DFT results

We ran r2SCAN+SOC on free holes in CaSn(AsO4)2 in C2/m, monoclinic and found that its thermopower at 900 K for a doping level of 1e+18 cm⁻³ is 791 uV/K, its thermopower at 900 K for a doping level of 1e+19 cm⁻³ is 593 uV/K, its thermopower at 900 K for a doping level of 1e+20 cm⁻³ is 394 uV/K and its thermopower at 900 K for a doping level of 1e+21 cm⁻³ is 196 uV/K.

We ran HSE06+SOC on holes in Pd3Ga7 in Im-3m and found that its thermopower at 900 K for a doping level of 1e+18 cm⁻³ is 4 uV/K, its thermopower at 900 K for a doping level of 1e+19 cm⁻³ is 4 uV/K, its thermopower at 900 K for a doping level of 1e+20 cm⁻³ is 4 uV/K and its thermopower at 900 K for a doping level of 1e+21 cm⁻³ is 3 uV/K.

When holes in Cu3PSe2S2 in Pmn21 is calculated with HSE06+SOC, the thermopower at 900 K for a doping level of 1e+18 cm⁻³ is 697 uV/K, the thermopower at 900 K for a doping level of 1e+19 cm⁻³ is 500 uV/K, the thermopower at 900 K for a doping level of 1e+20 cm⁻³ is 306 uV/K and the thermopower at 900 K for a doping level of 1e+21 cm⁻³ is 141 uV/K.

When free holes in Ta2Ru3Sn2 in R3m, rhombohedral is calculated with HSE06+SOC, the thermopower at 900 K for a doping level of 1e+18 cm⁻³ is 344 uV/K, the thermopower at 900 K for a doping level of 1e+19 cm⁻³ is 487 uV/K, the thermopower at 900 K for a doping level of 1e+20 cm⁻³ is 301 uV/K and the thermopower at 900 K for a doping level of 1e+21 cm⁻³ is 122 uV/K.